Computed values

Within PBEsol, half-Heusler MgAuSn (F-43m) is found to have a lowest zone-center optical phonon frequency (negative if imaginary) of 133.6 cm-1.